Simulation summary

Formula  Space group  Case  Functional  Result  experimental value
V2CuBa2O8  C2/m, no. 12  -  r2SCAN+U  D_calc 4.21 g/cm3; decomposition energy ΔE_d (compound minus competing phases) 29 meV atom⁻¹  -
YAgMgCl6  P312  -  r2SCAN+rVV10  D_calc 3.21 g/cm3; decomposition energy ΔE_d (compound minus competing phases) 23 meV atom⁻¹; cohesive energy (E_coh) 3.98 eV per atom  -
Sr3Cs2I8  R-3m, no. 166  -  r²SCAN  D_calc 3.19 g/cm3; decomposition energy ΔE_d (compound minus competing phases) 77 meV atom⁻¹; cohesive energy (E_coh) 3.14 eV per atom  -
NaTiF4  P21/c  -  r2SCAN+U  D_calc 3.06 g/cm3; decomposition energy ΔE_d (compound minus competing phases) -24 meV atom⁻¹  -
Li2SrMg5P2  P4/nmm  -  r²SCAN  D_calc 2.24 g/cm3; cohesive energy (E_coh) 2.56 eV per atom; N(E_F) 0.22 per eV per atom  -
Ni9Mg2Gd  R-3m, no. 166  -  r²SCAN  D_calc 7.78 g/cm3; decomposition energy ΔE_d (compound minus competing phases) -3 meV atom⁻¹; cohesive energy (E_coh) 4.33 eV per atom; N(E_F) 0.67 per eV per atom  -
WFeSr2O6  P1, no. 1  -  r2SCAN+U  D_calc 6.70 g/cm3; decomposition energy ΔE_d (compound minus competing phases) 71 meV atom⁻¹  -
CaNbO4H  P21, no. 4  -  r²SCAN  D_calc 4.05 g/cm3; decomposition energy ΔE_d (compound minus competing phases) 33 meV atom⁻¹; cohesive energy (E_coh) 5.88 eV per atom  -
TaCsO3  R3m, no. 160  -  r²SCAN  D_calc 8.12 g/cm3  -
TaCeO4  Cmc21, no. 36  -  r²SCAN  D_calc 7.86 g/cm3; decomposition energy ΔE_d (compound minus competing phases) 13 meV atom⁻¹; cohesive energy (E_coh) 7.36 eV per atom  -
MnCuF4  I4/mcm, no. 140  -  r2SCAN+rVV10  D_calc 4.88 g/cm3; decomposition energy ΔE_d (compound minus competing phases) -15 meV atom⁻¹; cohesive energy (E_coh) 4.25 eV per atom  -
MgGd3  I4/mmm, no. 139  -  r²SCAN  D_calc 6.54 g/cm3; decomposition energy ΔE_d (compound minus competing phases) 30 meV atom⁻¹; cohesive energy (E_coh) 3.46 eV per atom; N(E_F) 0.94 per eV per atom  -
inverse spinel Co2NiO4  Imma, no. 74  -  r²SCAN  D_calc 6.04 g/cm3; cohesive energy (E_coh) 4.93 eV per atom; N(E_F) 0.37 per eV per atom  Co2NiO4 (spinel, Fd-3m): density = 6.015 g/cm³ (X-ray density)
AlTi  Pmma, no. 51  -  r²SCAN  D_calc 3.86 g/cm3; N(E_F) 0.68 per eV per atom  AlTi (P4/mmm): density = 3.8 g/cm³
InFeCl3  C2/c, no. 15  -  r2SCAN+U+rVV10  D_calc 3.89 g/cm3; decomposition energy ΔE_d (compound minus competing phases) 25 meV atom⁻¹  -
Ti2GaNaO6  Amm2, no. 38  spin-unpolarized  r²SCAN  D_calc 3.90 g/cm3; cohesive energy (E_coh) 5.82 eV per atom  -
NiZnO2  P4/mmm, no. 123  -  r²SCAN  D_calc 6.92 g/cm3; decomposition energy ΔE_d (compound minus competing phases) 56 meV atom⁻¹; cohesive energy (E_coh) 4.30 eV per atom  -
NaOH  Amm2  -  r2SCAN+rVV10  D_calc 2.37 g/cm3; decomposition energy ΔE_d (compound minus competing phases) 40 meV atom⁻¹; cohesive energy (E_coh) 3.54 eV per atom  NaOH (Cmcm): density = 2.03 g/cm³, cohesive energy = 999.75 kJ/mol (298 K)
Pb2Pt  I4/mcm, no. 140  -  r²SCAN  D_calc 14.15 g/cm3; decomposition energy ΔE_d (compound minus competing phases) 61 meV atom⁻¹; cohesive energy (E_coh) 3.94 eV per atom; N(E_F) 0.48 per eV per atom  -
RuNaBr3  R-3, no. 148  -  r2SCAN+rVV10  D_calc 4.97 g/cm3; decomposition energy ΔE_d (compound minus competing phases) 147 meV atom⁻¹; cohesive energy (E_coh) 3.24 eV per atom  -
Hf2N2Po  P63/mmc, no. 194  -  PBEsol  D_calc 11.84 g/cm3; N(E_F) 0.18 per eV per atom  -
LaNiH7  P63/mmc  -  r²SCAN  D_calc 5.22 g/cm3; cohesive energy (E_coh) 2.92 eV per atom; N(E_F) 0.144 per eV per atom  -
PbCl2  Fm-3m  -  r2SCAN+rVV10  D_calc 5.48 g/cm3; decomposition energy ΔE_d (compound minus competing phases) 34 meV atom⁻¹; cohesive energy (E_coh) 3.34 eV per atom  PbCl2 (Pnma): cohesive energy = 797.8 kJ/mol (298 K); PbCl2 (cotunnite, Pnma): density = 5.85 g/cm³
Ta3Se2  I4/mmm, no. 139  -  vdW-DF3-opt2  D_calc 12.05 g/cm3; decomposition energy ΔE_d (compound minus competing phases) 30 meV atom⁻¹; N(E_F) 0.43 per eV per atom  -
Cu(NH3)2Br  C2/c  -  r2SCAN+rVV10  D_calc 2.71 g/cm3; decomposition energy ΔE_d (compound minus competing phases) 21 meV atom⁻¹; cohesive energy (E_coh) 3.36 eV per atom  -
MoPo3O9  R-3  -  r2SCAN+rVV10  D_calc 8.17 g/cm3; decomposition energy ΔE_d (compound minus competing phases) 53 meV atom⁻¹; cohesive energy (E_coh) 4.39 eV per atom  -
Nb3Hf2H  I-4m2, no. 119  -  r²SCAN  D_calc 10.43 g/cm3; decomposition energy ΔE_d (compound minus competing phases) 51 meV atom⁻¹; cohesive energy (E_coh) 5.82 eV per atom; N(E_F) 0.97 per eV per atom  -
WUB4  Cmmm, no. 65  -  r²SCAN  D_calc 12.17 g/cm3; decomposition energy ΔE_d (compound minus competing phases) -17 meV atom⁻¹; cohesive energy (E_coh) 6.91 eV per atom; N(E_F) 0.38 per eV per atom  -
Ti4Mn3LaO12  Im-3, no. 204  -  r²SCAN  D_calc 5.27 g/cm3; decomposition energy ΔE_d (compound minus competing phases) 30 meV atom⁻¹; cohesive energy (E_coh) 6.31 eV per atom  -
NdTeCl  P4/nmm, no. 129  -  PBE  D_calc 6.15 g/cm3  -
WTaCr2O8  P2, no. 3  -  PBEsol  D_calc 7.88 g/cm3; N(E_F) 0.24 per eV per atom  -
AuCs2Cl  P4/mmm, no. 123  -  r2SCAN+rVV10  D_calc 5.82 g/cm3; decomposition energy ΔE_d (compound minus competing phases) 18 meV atom⁻¹; cohesive energy (E_coh) 2.98 eV per atom  -